Simulation summary

We ran MACE-MPA-0 (machine-learned potential) on the Cr-Mo compound Cr2Mo5 in No. 12 and found that its cell volume V is 205.2 Å³ and its number of formula units Z is 2.
When La4CaON4 in No. 44 is calculated with HSE06 hybrid DFT, the conventional cell volume is 356.8 Å³, the number of atoms in the cell is 20 and the volume per atom is 17.84 Å³.
When MgNiSi2O6 in C2/c is calculated with r²SCAN+U, the volume of the conventional unit cell (40 atoms) is 401.6 Å³.
When WCs2I2Cl4 in No. 139 is calculated with r²SCAN+U+rVV10, the volume of the conventional unit cell is 616.7 Å³, the number of formula units Z is 2 and the volume per atom is 34.26 Å³.
When SrO3 (strontium oxide) in No. 41 is calculated with r2SCAN meta-GGA, the unit cell volume is 228.0 Å³ and the number of formula units Z is 4.
When Ga3PAs2 in No. 71 is calculated with rVV10, the unit cell volume (Z = 2) is 234.9 Å³.
When RhTe3 (rhodium telluride) in No. 58 is calculated with r²SCAN+D4, the unit cell volume (16 atoms) is 413.3 Å³ and the volume per atom is 25.83 Å³.
When InSc4N5 in R-3m is calculated with DFT (PBEsol), the volume of the unit cell (hexagonal axes) is 344.1 Å³ and the number of formula units Z is 3.
We ran r²SCAN+rVV10 on NiSe2 (nickel selenide) in No. 164 and found that its volume of the conventional unit cell (Z = 1) is 54.15 Å³.
When Zn2GaSbN4 in Pm is calculated with r²SCAN+rVV10, the unit-cell volume (Z = 1) is 93.60 Å³ and the volume per atom is 11.70 Å³.
We ran MACE-MPA-0 (machine-learned potential) on TiC3O8 in C2/m and found that its cell volume is 235.4 Å³ and its number of atoms in the cell is 24.
We ran r2SCAN meta-GGA on La2NiCuGa6 in P4mm and found that its unit cell volume (10 atoms) is 189.0 Å³.